DFT results

r²SCAN gives ScSe (P63/mmc) a 300 K resistivity of 8-nm-wide square nanowires calculated with the r²SCAN functional of 32.4 μΩ-cm.

r²SCAN gives epsilon-TaN (P$\bar{6}$2m, #189) a 300 K resistivity of 8-nm-wide square nanowires calculated with the r²SCAN functional of 30.8 μΩ-cm.

r²SCAN gives BaIr$_2$Ge$_2$ (I4/mmm, #139) a 300 K resistivity of 8-nm-wide square nanowires calculated with the r²SCAN functional of 28.7 μΩ-cm.

r²SCAN gives LiNiH$_2$ (P4/mmm, #123) a 300 K resistivity of 8-nm-wide square nanowires calculated with the r²SCAN functional of 8.6 μΩ-cm.

r²SCAN predicts that NaSn$_5$ (Pmmm, #47) has a 300 K resistivity of 8-nm-wide square nanowires calculated with the r²SCAN functional of 15.2 μΩ-cm.

r²SCAN gives Li$_2$PtH$_2$ (I4/mmm, #139) a 300 K resistivity of 8-nm-wide square nanowires calculated with the r²SCAN functional of 15.6 μΩ-cm.

r²SCAN predicts that Lu$_2$PS (I4$_1$/amd, #141) has a 300 K resistivity of 8-nm-wide square nanowires calculated with the r²SCAN functional of 25.8 μΩ-cm.

r²SCAN gives PtAu (P4/nmm) a 300 K resistivity of 8-nm-wide square nanowires calculated with the r²SCAN functional of 18.9 μΩ-cm.

r²SCAN gives NiAl$_2$ (Fm$\bar{3}$m, #225) a 300 K resistivity of 8-nm-wide square nanowires calculated with the r²SCAN functional of 13.9 μΩ-cm.

r²SCAN predicts that ThAs (Fm$\bar{3}$m, #225) has a 300 K resistivity of 8-nm-wide square nanowires calculated with the r²SCAN functional of 27.2 μΩ-cm.